hexagonal AlCu<sub>6</sub>Ga (space group P-6m2, no. 187); SCAN+rVV10; volume of the unit cell (8 atoms): 94.50 Å³; volume per atom: 11.81 Å³